First-principles data

We ran r²SCAN on the (001) surface of Sc4PtGe3 [Pmm2] and found that its surface energy is 1.04 J/m^2.
We ran r²SCAN on Ti5SbP2 [I4/mcm] and found that its DOS at EF with SOC is 0.46 per eV per atom.